{"formula": "Cu2MgSSe3Si", "sg": "Cm, monoclinic", "xc": "r2SCAN", "remark": "signs depend on the cell's orientation", "electronic contribution to the electro-optic coefficient r42 [pm/V]": -0.88, "electronic contribution to the electro-optic coefficient r51 [pm/V]": 0.67, "electronic contribution to the electro-optic coefficient r23 [pm/V]": -0.95, "electronic contribution to the electro-optic coefficient r13 [pm/V]": 0.74, "electronic contribution to the electro-optic coefficient r33 [pm/V]": -0.41, "electronic contribution to the electro-optic coefficient r62 [pm/V]": 0.08}
{"formula": "InNbO4", "sg": "Pnc2, orthorhombic", "xc": "r2SCAN", "remark": "signs depend on the cell's orientation", "electronic contribution to the electro-optic coefficient r33 [pm/V]": 0.77, "electronic contribution to the electro-optic coefficient r42 [pm/V]": 0.51, "electronic contribution to the electro-optic coefficient r23 [pm/V]": 0.45, "electronic contribution to the electro-optic coefficient r13 [pm/V]": 0.41, "electronic contribution to the electro-optic coefficient r51 [pm/V]": 0.45}
{"formula": "InLa3S6", "sg": "Cmc2_1, orthorhombic", "xc": "r2SCAN and r2SCAN+rVV10", "remark": "signs depend on the cell's orientation", "electronic contribution to the electro-optic coefficient r33 [pm/V]": 0.92, "electronic contribution to the electro-optic coefficient r13 [pm/V]": -0.72, "electronic contribution to the electro-optic coefficient r23 [pm/V]": -0.66, "electronic contribution to the electro-optic coefficient r51 [pm/V]": -0.69, "electronic contribution to the electro-optic coefficient r42 [pm/V]": -0.62}
{"formula": "MgTe", "sg": "F-43m", "xc": "r2SCAN and r2SCAN+rVV10", "remark": "signs depend on the cell's orientation", "electronic contribution to the electro-optic coefficient r41 [pm/V]": -1.69}
{"formula": "Zn3Al2Se6", "sg": "R3", "xc": "r2SCAN", "remark": "signs depend on the cell's orientation", "electronic contribution to the electro-optic coefficient r33 [pm/V]": -1.66, "electronic contribution to the electro-optic coefficient r51 [pm/V]": 0.84, "electronic contribution to the electro-optic coefficient r13 [pm/V]": 0.86, "electronic contribution to the electro-optic coefficient r11 [pm/V]": 0.32, "electronic contribution to the electro-optic coefficient r41 [pm/V]": 0.00, "electronic contribution to the electro-optic coefficient r22 [pm/V]": 0.01}
{"formula": "Lu5Y3O12", "sg": "I212121", "xc": "r2SCAN", "remark": "signs depend on the cell's orientation", "electronic contribution to the electro-optic coefficient r41 [pm/V]": -0.04, "electronic contribution to the electro-optic coefficient r63 [pm/V]": -0.04, "electronic contribution to the electro-optic coefficient r52 [pm/V]": -0.04}
{"formula": "BaCu2SnSe4", "sg": "Ama2", "xc": "r2SCAN and r2SCAN+rVV10", "remark": "signs depend on the cell's orientation", "electronic contribution to the electro-optic coefficient r33 [pm/V]": -2.13, "electronic contribution to the electro-optic coefficient r51 [pm/V]": 1.14, "electronic contribution to the electro-optic coefficient r23 [pm/V]": -2.57, "electronic contribution to the electro-optic coefficient r42 [pm/V]": -2.06, "electronic contribution to the electro-optic coefficient r13 [pm/V]": 1.22}
{"formula": "La2Cu2O2SeS", "sg": "P4mm", "xc": "r2SCAN", "remark": "signs depend on the cell's orientation", "electronic contribution to the electro-optic coefficient r51 [pm/V]": 0.10, "electronic contribution to the electro-optic coefficient r33 [pm/V]": 0.08, "electronic contribution to the electro-optic coefficient r13 [pm/V]": 0.09}
{"formula": "F2IKO2", "sg": "Pca2_1, orthorhombic", "xc": "r2SCAN", "remark": "signs depend on the cell's orientation", "electronic contribution to the electro-optic coefficient r33 [pm/V]": 3.35, "electronic contribution to the electro-optic coefficient r42 [pm/V]": 0.55, "electronic contribution to the electro-optic coefficient r13 [pm/V]": 0.06, "electronic contribution to the electro-optic coefficient r23 [pm/V]": 0.59, "electronic contribution to the electro-optic coefficient r51 [pm/V]": 0.06}
{"formula": "MgGa2S4", "sg": "I-4", "xc": "r2SCAN", "remark": "signs depend on the cell's orientation", "electronic contribution to the electro-optic coefficient r41 [pm/V]": 1.91, "electronic contribution to the electro-optic coefficient r63 [pm/V]": 2.01, "electronic contribution to the electro-optic coefficient r13 [pm/V]": 0.28, "electronic contribution to the electro-optic coefficient r51 [pm/V]": 0.27}
{"formula": "MgMoO6Te", "sg": "P2_12_12, orthorhombic", "xc": "r2SCAN and r2SCAN+rVV10", "remark": "signs depend on the cell's orientation", "electronic contribution to the electro-optic coefficient r52 [pm/V]": -1.23, "electronic contribution to the electro-optic coefficient r41 [pm/V]": -1.16, "electronic contribution to the electro-optic coefficient r63 [pm/V]": -0.91}
{"formula": "AuLa3S7Sn", "sg": "P6_3, hexagonal", "xc": "r2SCAN", "remark": "signs depend on the cell's orientation", "electronic contribution to the electro-optic coefficient r33 [pm/V]": -0.13, "electronic contribution to the electro-optic coefficient r51 [pm/V]": 0.66, "electronic contribution to the electro-optic coefficient r41 [pm/V]": 0.00, "electronic contribution to the electro-optic coefficient r13 [pm/V]": 0.64}
{"formula": "CH3LiO3", "sg": "Pna21", "xc": "r2SCAN and r2SCAN+rVV10", "remark": "signs depend on the cell's orientation", "electronic contribution to the electro-optic coefficient r13 [pm/V]": -0.51, "electronic contribution to the electro-optic coefficient r42 [pm/V]": -0.27, "electronic contribution to the electro-optic coefficient r33 [pm/V]": 0.69, "electronic contribution to the electro-optic coefficient r51 [pm/V]": -0.49, "electronic contribution to the electro-optic coefficient r23 [pm/V]": -0.33}
{"formula": "Cu2Ga2Se3S", "sg": "C2", "xc": "r2SCAN", "remark": "signs depend on the cell's orientation", "electronic contribution to the electro-optic coefficient r43 [pm/V]": -2.08, "electronic contribution to the electro-optic coefficient r32 [pm/V]": -2.04, "electronic contribution to the electro-optic coefficient r63 [pm/V]": -1.71, "electronic contribution to the electro-optic coefficient r12 [pm/V]": 1.56, "electronic contribution to the electro-optic coefficient r52 [pm/V]": -1.69, "electronic contribution to the electro-optic coefficient r41 [pm/V]": -1.70}
{"formula": "V2O5", "sg": "Cc", "xc": "r2SCAN", "remark": "signs depend on the cell's orientation", "electronic contribution to the electro-optic coefficient r33 [pm/V]": -3.04, "electronic contribution to the electro-optic coefficient r11 [pm/V]": -3.41, "electronic contribution to the electro-optic coefficient r42 [pm/V]": -0.78, "electronic contribution to the electro-optic coefficient r62 [pm/V]": -0.78, "electronic contribution to the electro-optic coefficient r51 [pm/V]": -1.03, "electronic contribution to the electro-optic coefficient r31 [pm/V]": 0.80}
{"formula": "zinc-blende InP", "sg": "F-43m", "xc": "r2SCAN and r2SCAN+rVV10", "remark": "signs depend on the cell's orientation", "electronic contribution to the electro-optic coefficient r41 [pm/V]": -3.18}
{"formula": "Mg2InTaN4", "sg": "I-42m", "xc": "r2SCAN", "remark": "signs depend on the cell's orientation", "electronic contribution to the electro-optic coefficient r41 [pm/V]": 1.30, "electronic contribution to the electro-optic coefficient r63 [pm/V]": 1.11}
{"formula": "NO3Br", "sg": "P212121", "xc": "r2SCAN and r2SCAN+rVV10", "remark": "signs depend on the cell's orientation", "electronic contribution to the electro-optic coefficient r41 [pm/V]": -0.29, "electronic contribution to the electro-optic coefficient r52 [pm/V]": -0.28, "electronic contribution to the electro-optic coefficient r63 [pm/V]": -0.69}
{"formula": "Na2PtS2", "sg": "Cmc2_1, orthorhombic", "xc": "r2SCAN", "remark": "signs depend on the cell's orientation", "electronic contribution to the electro-optic coefficient r51 [pm/V]": -2.18, "electronic contribution to the electro-optic coefficient r33 [pm/V]": -1.21, "electronic contribution to the electro-optic coefficient r23 [pm/V]": -0.06, "electronic contribution to the electro-optic coefficient r13 [pm/V]": -1.26, "electronic contribution to the electro-optic coefficient r42 [pm/V]": -0.05}
{"formula": "CuKNa2O2", "sg": "I4mm, tetragonal", "xc": "r2SCAN", "remark": "signs depend on the cell's orientation", "electronic contribution to the electro-optic coefficient r33 [pm/V]": 0.16, "electronic contribution to the electro-optic coefficient r51 [pm/V]": 0.11, "electronic contribution to the electro-optic coefficient r13 [pm/V]": 0.11}